Within a learned potential, quasi-harmonic to first order, on a structure that the potential relaxed and DFT didn't, TaN (tantalum mononitride) (P-62m) is found to have a direction-averaged linear CTE at room temperature (MLIP) of 3.8 ppm/K, an average coefficient of linear thermal expansion between 300 and 1000 K from a machine-learned interatomic potential of 4.8 ppm/K, an average Grüneisen parameter at room temperature from a machine-learning potential of 1.40, a thermal pressure coefficient αK_T at room temperature (MLIP) of 3.65 MPa/K, a linear thermal expansion coefficient along the a axis at room temperature from a machine-learning potential of 3.1 ppm/K and a linear thermal expansion coefficient along the b axis at room temperature from a machine-learned potential of 3.1 ppm/K. In experiments on it, the linear thermal expansion coefficient is 3.2 10⁻⁶/K (ε, hexagonal).

ScCoB4 (Pbam) was studied in a learned potential, quasi-harmonic to first order, on a structure that the potential relaxed and DFT didn't, where its direction-averaged linear CTE at room temperature (MLIP) equals 6.5 ppm/K, its average coefficient of linear thermal expansion between 300 and 1000 K from a machine-learned interatomic potential equals 8.5 ppm/K, its average Grüneisen parameter at room temperature from a machine-learning potential equals 1.41, its thermal pressure coefficient αK_T at room temperature (MLIP) equals 4.29 MPa/K, its linear thermal expansion coefficient along the a axis at room temperature from a machine-learning potential equals 4.5 ppm/K and its linear thermal expansion coefficient along the b axis at room temperature from a machine-learned potential equals 4.7 ppm/K.

Au1 Cd1 Yb1 (P-62m) was studied in PET-OMat, quasi-harmonic to first order, on a structure that the potential relaxed and DFT didn't, where its direction-averaged linear CTE at room temperature (MLIP) equals 13.2 ppm/K, its linear thermal expansion coefficient along the a axis at room temperature from a machine-learning potential equals 18.2 ppm/K, its linear thermal expansion coefficient along the b axis at room temperature from a machine-learned potential equals 18.2 ppm/K and its αc (300 K, MLIP) equals 3.3 ppm/K.

Within PET-OMAD, quasi-harmonic to first order (on a structure that the potential relaxed and DFT didn't), Ir1 Sb1 Zr1 (F-43m) is found to have a direction-averaged linear CTE at room temperature (MLIP) of 7.3 ppm/K, an average coefficient of linear thermal expansion between 300 and 1000 K from a machine-learned interatomic potential of 7.6 ppm/K, an average Grüneisen parameter at room temperature from a machine-learning potential of 1.71, a linear thermal expansion coefficient along the a axis at room temperature from a machine-learning potential of 7.3 ppm/K, a linear thermal expansion coefficient along the b axis at room temperature from a machine-learned potential of 7.3 ppm/K and an αc (300 K, MLIP) of 7.3 ppm/K.

Within PET-OMat, quasi-harmonic to first order, on a structure that the potential relaxed and DFT didn't, B2 Mn1 O4 (I-4) is found to have a direction-averaged linear CTE at room temperature (MLIP) of 6.1 ppm/K, an average coefficient of linear thermal expansion between 300 and 1000 K from a machine-learned interatomic potential of 8.5 ppm/K, an average Grüneisen parameter at room temperature from a machine-learning potential of 1.13, a thermal pressure coefficient αK_T at room temperature (MLIP) of 2.96 MPa/K, a linear thermal expansion coefficient along the a axis at room temperature from a machine-learning potential of 3.4 ppm/K and a linear thermal expansion coefficient along the b axis at room temperature from a machine-learned potential of 3.4 ppm/K.

Within PET-OMat, quasi-harmonic to first order (on a structure that the potential relaxed and DFT didn't), Ge1 La1 Ru1 Si1 (Cmcm) is found to have a direction-averaged linear CTE at room temperature (MLIP) of 10.6 ppm/K, an average coefficient of linear thermal expansion between 300 and 1000 K from a machine-learned interatomic potential of 11.1 ppm/K, an average Grüneisen parameter at room temperature from a machine-learning potential of 1.56, a linear thermal expansion coefficient along the a axis at room temperature from a machine-learning potential of 7.0 ppm/K, a linear thermal expansion coefficient along the b axis at room temperature from a machine-learned potential of 12.5 ppm/K and an αc (300 K, MLIP) of 12.3 ppm/K.

Au1 Ca1 Cd1 (P-62m) was studied in PET-OMAD, quasi-harmonic to first order, on a structure that the potential relaxed and DFT didn't, where its direction-averaged linear CTE at room temperature (MLIP) equals 19.4 ppm/K, its linear thermal expansion coefficient along the a axis at room temperature from a machine-learning potential equals 17.8 ppm/K, its linear thermal expansion coefficient along the b axis at room temperature from a machine-learned potential equals 17.8 ppm/K and its αc (300 K, MLIP) equals 22.8 ppm/K.

B6 Ba1 Co6 Ni6 (R-3m) was studied in a learned potential, quasi-harmonic to first order, on a structure that the potential relaxed and DFT didn't, where its direction-averaged linear CTE at room temperature (MLIP) equals 8.6 ppm/K, its average coefficient of linear thermal expansion between 300 and 1000 K from a machine-learned interatomic potential equals 9.9 ppm/K, its average Grüneisen parameter at room temperature from a machine-learning potential equals 1.44, its thermal pressure coefficient αK_T at room temperature (MLIP) equals 4.76 MPa/K, its linear thermal expansion coefficient along the a axis at room temperature from a machine-learning potential equals 9.2 ppm/K and its linear thermal expansion coefficient along the b axis at room temperature from a machine-learned potential equals 9.2 ppm/K.

Cr1 F4 Li1 (Cmmm) was studied in a learned potential, quasi-harmonic to first order, on a structure that the potential relaxed and DFT didn't, where its direction-averaged linear CTE at room temperature (MLIP) equals 24.2 ppm/K, its average Grüneisen parameter at room temperature from a machine-learning potential equals 1.16, its thermal pressure coefficient αK_T at room temperature (MLIP) equals 3.63 MPa/K, its linear thermal expansion coefficient along the a axis at room temperature from a machine-learning potential equals 8.0 ppm/K, its linear thermal expansion coefficient along the b axis at room temperature from a machine-learned potential equals 58.4 ppm/K and its αc (300 K, MLIP) equals 6.2 ppm/K.

Within PET-OMat, quasi-harmonic to first order (on a structure that the potential relaxed and DFT didn't), La1 Nb1 O6 Ti1 (P3) is found to have a direction-averaged linear CTE at room temperature (MLIP) of 5.2 ppm/K, an average coefficient of linear thermal expansion between 300 and 1000 K from a machine-learned interatomic potential of 6.2 ppm/K, a linear thermal expansion coefficient along the a axis at room temperature from a machine-learning potential of 3.9 ppm/K, a linear thermal expansion coefficient along the b axis at room temperature from a machine-learned potential of 3.9 ppm/K and an αc (300 K, MLIP) of 7.7 ppm/K.

Within PET-OMat, quasi-harmonic to first order (on a structure that the potential relaxed and DFT didn't), Th2PtGe2 (P63mc) is found to have a direction-averaged linear CTE at room temperature (MLIP) of 8.1 ppm/K, an average coefficient of linear thermal expansion between 300 and 1000 K from a machine-learned interatomic potential of 8.3 ppm/K, a linear thermal expansion coefficient along the a axis at room temperature from a machine-learning potential of 8.8 ppm/K, a linear thermal expansion coefficient along the b axis at room temperature from a machine-learned potential of 8.8 ppm/K and an αc (300 K, MLIP) of 6.6 ppm/K.

Within a learned potential, quasi-harmonic to first order, on a structure that the potential relaxed and DFT didn't, B1 C1 Cu1 Lu1 (P4/nmm) is found to have a direction-averaged linear CTE at room temperature (MLIP) of 10.1 ppm/K, an average coefficient of linear thermal expansion between 300 and 1000 K from a machine-learned interatomic potential of 11.3 ppm/K, an average Grüneisen parameter at room temperature from a machine-learning potential of 1.63, a thermal pressure coefficient αK_T at room temperature (MLIP) of 4.45 MPa/K, a linear thermal expansion coefficient along the a axis at room temperature from a machine-learning potential of 10.7 ppm/K and a linear thermal expansion coefficient along the b axis at room temperature from a machine-learned potential of 10.7 ppm/K.

YZn4Al4P8 (P-3m1) was studied in a learned potential, quasi-harmonic to first order, on a structure that the potential relaxed and DFT didn't, where its direction-averaged linear CTE at room temperature (MLIP) equals 6.6 ppm/K, its average coefficient of linear thermal expansion between 300 and 1000 K from a machine-learned interatomic potential equals 7.5 ppm/K, its average Grüneisen parameter at room temperature from a machine-learning potential equals 0.92, its thermal pressure coefficient αK_T at room temperature (MLIP) equals 1.66 MPa/K, its linear thermal expansion coefficient along the a axis at room temperature from a machine-learning potential equals 4.7 ppm/K and its linear thermal expansion coefficient along the b axis at room temperature from a machine-learned potential equals 4.7 ppm/K.

Within PET-OMAD, quasi-harmonic to first order (on a structure that the potential relaxed and DFT didn't), Ba1 Bi1 Cl1 O2 (Cmcm) is found to have a direction-averaged linear CTE at room temperature (MLIP) of 31.0 ppm/K, a linear thermal expansion coefficient along the a axis at room temperature from a machine-learning potential of 19.0 ppm/K, a linear thermal expansion coefficient along the b axis at room temperature from a machine-learned potential of 65.3 ppm/K and an αc (300 K, MLIP) of 8.7 ppm/K.

Ca1 Pd1 Tl1 (P-62m) was studied in PET-OMAD, quasi-harmonic to first order, on a structure that the potential relaxed and DFT didn't, where its direction-averaged linear CTE at room temperature (MLIP) equals 14.4 ppm/K, its linear thermal expansion coefficient along the a axis at room temperature from a machine-learning potential equals 20.8 ppm/K, its linear thermal expansion coefficient along the b axis at room temperature from a machine-learned potential equals 20.8 ppm/K and its αc (300 K, MLIP) equals 1.5 ppm/K.

Within a learned potential, quasi-harmonic to first order, on a structure that the potential relaxed and DFT didn't, Mo1 Na4 Rh6 Sb6 (Im-3m) is found to have a direction-averaged linear CTE at room temperature (MLIP) of 9.9 ppm/K, an average coefficient of linear thermal expansion between 300 and 1000 K from a machine-learned interatomic potential of 10.3 ppm/K, an average Grüneisen parameter at room temperature from a machine-learning potential of 1.52, a thermal pressure coefficient αK_T at room temperature (MLIP) of 3.19 MPa/K, a linear thermal expansion coefficient along the a axis at room temperature from a machine-learning potential of 9.9 ppm/K and a linear thermal expansion coefficient along the b axis at room temperature from a machine-learned potential of 9.9 ppm/K.

Within a learned potential, quasi-harmonic to first order, on a structure that the potential relaxed and DFT didn't, C1 Re3 (P63/mmc) is found to have a direction-averaged linear CTE at room temperature (MLIP) of 5.6 ppm/K, an average coefficient of linear thermal expansion between 300 and 1000 K from a machine-learned interatomic potential of 6.1 ppm/K, an average Grüneisen parameter at room temperature from a machine-learning potential of 2.25, a thermal pressure coefficient αK_T at room temperature (MLIP) of 6.41 MPa/K, a linear thermal expansion coefficient along the a axis at room temperature from a machine-learning potential of 5.6 ppm/K and a linear thermal expansion coefficient along the b axis at room temperature from a machine-learned potential of 5.6 ppm/K.

Within PET-OMat, quasi-harmonic to first order, on a structure that the potential relaxed and DFT didn't, Er1 Ge1 Nb1 O6 (P312) is found to have a direction-averaged linear CTE at room temperature (MLIP) of 6.6 ppm/K, an average coefficient of linear thermal expansion between 300 and 1000 K from a machine-learned interatomic potential of 7.9 ppm/K, an average Grüneisen parameter at room temperature from a machine-learning potential of 1.14, a thermal pressure coefficient αK_T at room temperature (MLIP) of 2.92 MPa/K, a linear thermal expansion coefficient along the a axis at room temperature from a machine-learning potential of 4.3 ppm/K and a linear thermal expansion coefficient along the b axis at room temperature from a machine-learned potential of 4.3 ppm/K.

Within PET-OMAD, quasi-harmonic to first order (on a structure that the potential relaxed and DFT didn't), Au4 Hg3 (R-3m) is found to have a direction-averaged linear CTE at room temperature (MLIP) of 19.9 ppm/K, an average Grüneisen parameter at room temperature from a machine-learning potential of 2.91, a linear thermal expansion coefficient along the a axis at room temperature from a machine-learning potential of 11.5 ppm/K, a linear thermal expansion coefficient along the b axis at room temperature from a machine-learned potential of 11.5 ppm/K and an αc (300 K, MLIP) of 36.7 ppm/K.

Within PET-MAD, quasi-harmonic to first order (on a structure that the potential relaxed and DFT didn't), Ga2 Si1 Zr5 (Cmcm) is found to have a direction-averaged linear CTE at room temperature (MLIP) of 5.9 ppm/K, an average coefficient of linear thermal expansion between 300 and 1000 K from a machine-learned interatomic potential of 6.2 ppm/K, a linear thermal expansion coefficient along the a axis at room temperature from a machine-learning potential of 4.7 ppm/K, a linear thermal expansion coefficient along the b axis at room temperature from a machine-learned potential of 6.5 ppm/K and an αc (300 K, MLIP) of 6.5 ppm/K.

antiperovskite Sr3SnO (Pm-3m) was studied in PET-OMAD, quasi-harmonic to first order, on a structure that the potential relaxed and DFT didn't, where its direction-averaged linear CTE at room temperature (MLIP) equals 19.2 ppm/K, its average Grüneisen parameter at room temperature from a machine-learning potential equals 1.73, its thermal pressure coefficient αK_T at room temperature (MLIP) equals 2.58 MPa/K, its linear thermal expansion coefficient along the a axis at room temperature from a machine-learning potential equals 19.2 ppm/K, its linear thermal expansion coefficient along the b axis at room temperature from a machine-learned potential equals 19.2 ppm/K and its αc (300 K, MLIP) equals 19.2 ppm/K.

Ba1 Pt4 Sb12 (Im-3) was studied in a learned potential, quasi-harmonic to first order, on a structure that the potential relaxed and DFT didn't, where its direction-averaged linear CTE at room temperature (MLIP) equals 7.4 ppm/K, its average coefficient of linear thermal expansion between 300 and 1000 K from a machine-learned interatomic potential equals 7.6 ppm/K, its average Grüneisen parameter at room temperature from a machine-learning potential equals 1.20, its thermal pressure coefficient αK_T at room temperature (MLIP) equals 1.92 MPa/K, its linear thermal expansion coefficient along the a axis at room temperature from a machine-learning potential equals 7.4 ppm/K and its linear thermal expansion coefficient along the b axis at room temperature from a machine-learned potential equals 7.4 ppm/K.

Ga1 Nb4 Sc1 Si3 (P-1) was studied in a learned potential, quasi-harmonic to first order, on a structure that the potential relaxed and DFT didn't, where its direction-averaged linear CTE at room temperature (MLIP) equals 6.9 ppm/K, its average coefficient of linear thermal expansion between 300 and 1000 K from a machine-learned interatomic potential equals 7.5 ppm/K, its average Grüneisen parameter at room temperature from a machine-learning potential equals 1.56 and its thermal pressure coefficient αK_T at room temperature (MLIP) equals 3.47 MPa/K.

Within a learned potential, quasi-harmonic to first order, on a structure that the potential relaxed and DFT didn't, As2 Nd1 Ni2 (I4/mmm) is found to have a direction-averaged linear CTE at room temperature (MLIP) of 15.3 ppm/K, an average coefficient of linear thermal expansion between 300 and 1000 K from a machine-learned interatomic potential of 15.8 ppm/K, an average Grüneisen parameter at room temperature from a machine-learning potential of 2.32, a thermal pressure coefficient αK_T at room temperature (MLIP) of 5.57 MPa/K, a linear thermal expansion coefficient along the a axis at room temperature from a machine-learning potential of 16.8 ppm/K and a linear thermal expansion coefficient along the b axis at room temperature from a machine-learned potential of 16.8 ppm/K.